Computed values

| Crystal | Symmetry | Case | Method | Result |
|---|---|---|---|---|
| Ba1 K1 O12 Pb3 V3 | P63 | temperature: 300 | Boltzmann equation in PET-MAD, on a structure that the potential relaxed and DFT didn't | mean width of the phonons, as a share of their frequency, at 300 K by the Boltzmann equation in a learned potential 9.92 % |
| O12 Re2 Yb5 | C2/m | - | r2SCAN | mean Bader basin volume (Yb) 12.7 Å³; mean Bader basin volume (Re) 9.8 Å³; mean Bader basin volume (O) 13.3 Å³ |